First-principles data

Compound  Space group  Functional  Result
ZnZr6Sn  P-6m2  GGA-PBEsol  volume of the unit cell (8 atoms) 166.2 Å³
chalcopyrite AgGaSe2  -  r²SCAN  cell volume 397.7 Å³; number of formula units Z 4
SrCu2Zn  R-3m  r²SCAN  volume of the conventional unit cell (hexagonal axes) 247.1 Å³; number of atoms in the cell 12; volume per atom 20.59 Å³
ordered Cd0.5Zn0.5Se0.5Te0.5  Pmm2  rev-vdW-DF2  volume of the conventional unit cell (4 atoms) 118.3 Å³; volume per atom 29.58 Å³
Dy2Mo3Si4  P21/c  r²SCAN  unit cell volume (Z = 2) 300.4 Å³
MgHg3STe3  Cm  MACE-MPA-0 (machine-learned potential)  unit cell volume 538.7 Å³; number of formula units Z 2
Ni13Zn3  Im-3m  r²SCAN  volume of the conventional unit cell (Z = 2) 348.5 Å³
WAs  Pnma  GGA-PBEsol  conventional cell volume 128.0 Å³; number of formula units Z 4
AgV2Ga4  I4/mmm  r²SCAN  unit cell volume (14 atoms) 217.8 Å³; volume per atom 15.56 Å³
Ca3GeAs  Pm-3m  MS2  volume of the unit cell (Z = 1) 163.8 Å³
LaHf2N3  P-3m1  r²SCAN  unit cell volume (Z = 1) 80.52 Å³
ScAuO2  R-3m  r²SCAN  unit-cell volume (hexagonal axes, 12 atoms) 166.8 Å³; volume per atom 13.90 Å³
EuBi3  P4/mmm  GGA-PBEsol  volume of the conventional unit cell 119.2 Å³; number of formula units Z 1
Zr2SiSb3  P-4m2  r²SCAN  volume of the unit cell (6 atoms) 133.1 Å³; volume per atom 22.19 Å³
ordered Ga0.5Al0.5As  Pmm2  GFN1-xTB (tight binding)  volume of the conventional unit cell (12 atoms) 273.8 Å³
Sc2CoP  Amm2  SevenNet-0 (machine-learned potential)  unit cell volume 133.4 Å³; number of atoms in the cell 8
Ca4GeAs  P4/mmm  PET-OMat-S (machine-learned potential)  unit cell volume 180.0 Å³; number of formula units Z 1
PtS2  P63mc  r2SCAN+rVV10  cell volume V 115.9 Å³; number of formula units Z 2; volume per atom 19.31 Å³
CoNi6Al  P4/mmm  PET-OMat-S (machine-learned potential)  unit-cell volume (Z = 1) 88.26 Å³; volume per atom 11.03 Å³
InGa2B2P5  R3m  HSE  unit cell volume (hexagonal axes) 530.4 Å³; number of formula units Z 3
ThCr2Si2-type YIr2Si2  -  GGA-PBEsol  conventional cell volume 161.5 Å³; number of atoms in the cell 10
Cu4CdZnSn2S8  P-42m  HSE  unit cell volume 333.8 Å³; number of formula units Z 1; volume per atom 20.86 Å³
LiCuInAlTe2S2  P1  GGA-PBEsol  unit cell volume 193.4 Å³; number of formula units Z 1
Sn2GeTe3  P-3m1  PET-OMat-S (machine-learned potential)  volume of the conventional unit cell (Z = 1) 185.0 Å³; volume per atom 30.83 Å³
Ag2CdO2  P41212  HSE  cell volume (20 atoms) 334.8 Å³
Rb2NaLiSrCa3I12  C2  r2SCAN+rVV10  unit cell volume 3469 Å³; number of atoms in the cell 80
Mg3InGaSn3Sb8  P-4  r²SCAN  cell volume 544.3 Å³; number of atoms in the cell 16
La2Bi2O7  Fd-3m  r²SCAN  conventional cell volume 1393 Å³; number of atoms in the cell 88; volume per atom 15.83 Å³
LuScPd  Pnma  r²SCAN  unit cell volume (Z = 4) 262.3 Å³
LaIrAuGa2  P4/nmm  MACE-MPA-0 (machine-learned potential)  unit cell volume (10 atoms) 205.0 Å³; volume per atom 20.50 Å³
(S6)2(SCl3)(AsCl6)  R3  r2SCAN+D4  volume of the unit cell (hexagonal axes, 69 atoms) 1864 Å³
KHO  Cmc21  r²SCAN  unit cell volume (12 atoms) 163.0 Å³